{"formula": "RhSbTe", "sg": "Pmn21", "xc": "DFT (r2SCAN)", "net moment m per formula unit [Bohr magnetons]": 0.00}
{"formula": "rhombohedral Sr4RbSb2I3", "sg": "#166", "xc": "DFT (r2SCAN)", "net moment m per formula unit [Bohr magnetons]": 0.00}
{"formula": "tetragonal RuTi2O6", "sg": "#113", "xc": "r2SCAN+U", "net moment m per formula unit [Bohr magnetons]": 0.00}
{"formula": "cubic PbYK", "sg": "#216", "xc": "hybrid DFT (HSE06)", "net moment m per formula unit [Bohr magnetons]": 0.00}
{"formula": "A15 SnNb3", "sg": "#223", "xc": "SCAN", "net moment m per formula unit [Bohr magnetons]": 0.34}
{"formula": "cubic PdDySb", "sg": "#216", "xc": "r2SCANh", "remark": "4f moments left out", "net moment m per formula unit [Bohr magnetons]": 0.00}
{"formula": "tetragonal BiCsOBr2", "sg": "#123", "xc": "rev-vdW-DF2", "net moment m per formula unit [Bohr magnetons]": 0.00}
{"formula": "rhombohedral PdRuW", "sg": "#166", "xc": "DFT (PBEsol)", "net moment m per formula unit [Bohr magnetons]": 0.00}
{"formula": "monoclinic AmNpBa2O6", "sg": "#12", "xc": "r2SCAN+U", "net moment m per formula unit [Bohr magnetons]": 8.0}
{"formula": "monoclinic Y2Se3", "sg": "#12", "xc": "DFT (r2SCAN)", "net moment m per formula unit [Bohr magnetons]": 0.00}
{"formula": "half-Heusler PdTiGe", "xc": "DFT (r2SCAN)", "net moment m per formula unit [Bohr magnetons]": 0.00}
{"formula": "Am3AsSe2", "sg": "Immm", "xc": "r2SCAN+rVV10", "net moment m per formula unit [Bohr magnetons]": 20.00}
{"formula": "monoclinic Be2CaCl6", "sg": "#15", "xc": "r2SCAN+rVV10", "net moment m per formula unit [Bohr magnetons]": 0.00}
{"formula": "rhombohedral SnNiCl6", "sg": "#148", "xc": "SCAN+rVV10", "remark": "another spin order may be lower", "net moment m per formula unit [Bohr magnetons]": 2.0}
{"formula": "hexagonal Ni7Ca3B2", "sg": "#194", "xc": "DFT (r2SCAN)", "net moment m per formula unit [Bohr magnetons]": 0.00}
{"formula": "tetragonal Ni2Ru2GeSi", "sg": "#99", "xc": "PBEsol+SOC", "remark": "another spin order may be lower", "net moment m per formula unit [Bohr magnetons]": 1.5}
{"formula": "trigonal CaGeN2", "sg": "#156", "xc": "hybrid DFT (HSE06)", "net moment m per formula unit [Bohr magnetons]": 0.00}
{"formula": "orthorhombic InZr3N", "sg": "#63", "xc": "DFT (PBEsol)", "net moment m per formula unit [Bohr magnetons]": 0.00}
{"formula": "orthorhombic CrTe2", "sg": "#58", "xc": "hybrid DFT (HSE06)", "remark": "not the ground state", "net moment m per formula unit [Bohr magnetons]": 0.00}
{"formula": "triclinic TaHf2MnN5", "sg": "#2", "xc": "DFT (r2SCAN)", "net moment m per formula unit [Bohr magnetons]": 0.00}
{"formula": "mullite-type Fe4Bi2O9", "xc": "HSEsol", "remark": "in its own antiferromagnetic order", "net moment m per formula unit [Bohr magnetons]": 0.00}
{"formula": "Mn3TiO6", "sg": "R3", "xc": "DFT (PBE)", "net moment m per formula unit [Bohr magnetons]": 0.00}
{"formula": "orthorhombic Cr2Se2ClI", "sg": "#25", "xc": "optB88-vdW", "net moment m per formula unit [Bohr magnetons]": 6.00}
{"formula": "Ag2Se", "sg": "Pnma", "xc": "r2SCAN+rVV10", "net moment m per formula unit [Bohr magnetons]": 0.00}
{"formula": "triclinic C20H4B2F10", "sg": "#2", "xc": "HSE06+D3", "net moment m per formula unit [Bohr magnetons]": 0.00}
{"formula": "AgGaSnSe4", "sg": "I-4", "xc": "DFT (r2SCAN)", "net moment m per formula unit [Bohr magnetons]": 0.00}
{"formula": "monoclinic FeYOSe2", "sg": "#12", "xc": "hybrid DFT (HSE06)", "remark": "doubtful: the cell isn't fully relaxed; another spin order may be lower", "net moment m per formula unit [Bohr magnetons]": 3.05}
{"formula": "In2Fe2STe3", "sg": "P3m1", "xc": "rev-vdW-DF2", "remark": "another spin order may be lower", "net moment m per formula unit [Bohr magnetons]": 3.07}
{"formula": "hexagonal V2FeBa3O9", "sg": "#194", "xc": "DFT (r2SCAN)", "remark": "another spin order may be lower", "net moment m per formula unit [Bohr magnetons]": 4.00}
{"formula": "CuAl2-type FeGe2", "xc": "rVV10", "remark": "other calculations of this phase find no net moment", "net moment m per formula unit [Bohr magnetons]": 1.16}
{"formula": "monoclinic Hg2CeCs2S5", "sg": "#13", "xc": "r2SCAN+rVV10", "net moment m per formula unit [Bohr magnetons]": 0.00}
{"formula": "orthorhombic perovskite MgNaF3", "xc": "DFT (r2SCAN)", "net moment m per formula unit [Bohr magnetons]": 0.00}